Computed values

hexagonal Hf4ZnGaN2 (space group P-6m2, hexagonal), +2% uniaxial strain along [11-20] by PET-OMAD-S (machine-learned potential) => cell volume per atom 15 Å^3/atom
hexagonal Eu(SH)Br (space group P63mc, hexagonal) by r2SCAN+rVV10 => calculated VBM–CBM gap 0.8 eV
monoclinic ScMoO4Br (space group C2/m, monoclinic) by r2SCAN => cell volume per atom 20 Å^3/atom
MgHgSe2 (space group Pmn21) by AM05 (remark: without LO-TO splitting) => highest Γ-point phonon frequency 263 cm^-1
tetragonal WRu5Si4(103) surface (space group P4/mmm, tetragonal) by r2SCAN => WF 4.6 eV
Sc2SbAs (space group R-3m) by r2SCAN => ρ_calc 5.20 g/cm³, signed distance to the hull of all other phases (positive above) 19 meV/atom, cohesive energy 4.71 eV/atom, total DOS at the Fermi energy 0.15 per eV per atom
L12 titanium trialuminide (space group Pm-3m, cubic), Pb_Al, 1 in 24 by r2SCAN (remark: doubtful) => ΔE_sub 2.2 eV
tetragonal Y3Mg4 (space group I4/mmm, tetragonal) by r2SCAN => real part of the dielectric function at 633 nm -6.5, optical dielectric constant (imaginary part, 633 nm) 16
orthorhombic Y2RuIrIn (space group Imm2, orthorhombic) by r2SCAN => colour parameter L* 75, CIELAB a* 0.00, b* (CIELAB color) -1, C* 1
Cs2TeOF4 (space group Cmcm) by r2SCAN => elastic stiffness constant C44 5.1 GPa, elastic stiffness constant C55 19.4 GPa, elastic stiffness constant C66 9.2 GPa
Ca6As3P (space group Cm) by LDA => directionally averaged hole effective mass (harmonic mean) 0.343 mₑ
tetragonal palladium (Pd) (space group I4/mmm, tetragonal) by r2SCAN => mean Bader basin volume V_Bader of Pd 15.0 Å3
Fe2NiPd6 (space group Fmmm) by r2SCAN => dNN(Fe–Pd) 2.54 Å, dNN(Ni–Pd) 2.60 Å
tetragonal NiAuAl2 (space group P4/mmm, tetragonal) by r2SCAN => mean net atomic charge of Ni from Bader analysis -1.89 e, mean net atomic charge of Au from Bader analysis -1.64 e, mean net atomic charge of Al from Bader analysis 1.77 e
V2WO7 (space group Cm) by r2SCAN+U => ΔEf -2.3 eV/atom
cubic Mg2HfO4 (space group Fd-3m, cubic) by r2SCAN => B/G 2.22, compressional wave velocity 6.44 km/s, speed of sound (transverse waves) 3.42 km/s, vm 3.82 km/s, Debye temperature (ΘD) 506 K, lower limit of lattice thermal conductivity 1.5 W/m·K
orthorhombic Ba2PtGa3 (space group Pmm2, orthorhombic) by r2SCAN => shortest Ga–Ga bond length 2.53 Å, dNN(Pt–Ga) 2.53 Å, dNN(Ba–Ga) 3.50 Å, dNN(Ba–Pt) 3.50 Å
trigonal TiTeSe (space group P3m1, trigonal) by r2SCAN+rVV10 => DOS at the Fermi level (SOC included) 0.35 per eV per atom
triclinic ordered Mg0.2Cd0.4Zn0.4O (space group P1, triclinic) by SevenNet-0 (machine-learned potential) => incompressibility 109 GPa
rhombohedral Co4Sn (space group R-3m, rhombohedral) by PBEsol => ΔEf 0.4 eV/atom
cubic BP (110)/cubic Si (110), fit 2 by r2SCAN+rVV10 with HSE06 band edges => barrier height for holes going from the film to the substrate -0.586 eV, barrier height for electrons going from the substrate to the film 0.249 eV
tetragonal Ba2BiCu3O6 (space group P4/mmm, tetragonal) by r2SCAN => incompressibility K 93.9 GPa
trigonal ZnFeIrO6 (space group P-31c, trigonal) by r2SCAN+U => dNN(Ir–O) 1.92 Å, dNN(Fe–O) 1.94 Å, dNN(Zn–O) 2.11 Å
cubic K2CdNpO6 (space group Fm-3m, cubic) by r2SCAN => Js 0.075 T, spin polarization at the Fermi level -52 %
tetragonal Ti3Pd5 (space group P4/mmm, tetragonal), Be_Pd (next to 2 Pd and 8 Ti), 10% Be by HSE06 => density of states within about 0.4 eV of the Fermi energy 0.479 states/eV per atom
tetragonal AIS, Cr_Ag by the study of a defect (r2SCAN, against HSE06's band edges) => ΔHf of the defect at EF = E_VBM + Eg/2 in its most favorable growth limit 1.09 eV
tetragonal SrMnGa (space group P4/nmm, tetragonal) by PBEsol => elastic stiffness constant C13 26.13 GPa, elastic stiffness constant C33 42.79 GPa, elastic stiffness constant C44 25.89 GPa, largest atomic spin magnetic moment 3.157 μB, magnetocrystalline anisotropy energy (positive for an easy axis) 0.134 meV/atom, volumetric magnetocrystalline anisotropy Kmc (positive for easy axis, negative for easy plane) 0.919 MJ/m³
triclinic Na2ZrGe2O7 (space group P-1, triclinic) by r2SCAN => B/G 2.13, compressional wave velocity 5.66 km/s, speed of sound (transverse waves) 3.04 km/s, vm 3.40 km/s, Debye temperature (ΘD) 425 K, lower limit of lattice thermal conductivity 1.2 W/m·K
hexagonal SrCuSn (space group P63/mmc, hexagonal) by BEEF-vdW => density of states within about 0.2 eV of the Fermi energy 0.952 states/eV per atom
tetragonal TiRh2Al3 (space group P4/mmm, tetragonal) by r2SCAN => net magnetic moment μ 0.0 μB per atom
monoclinic Ba2Sn3O8(31-1) surface (space group C2/m, monoclinic), top layer O, then O and Sn, from the bulk band edges by r2SCAN => surface ionization potential (IP) 6.2 eV
cubic LiNiH3 (space group Pm-3m, cubic) by r2SCAN => elastic stiffness constant C11 214 GPa, elastic stiffness constant C12 39.3 GPa, elastic stiffness constant C44 52.8 GPa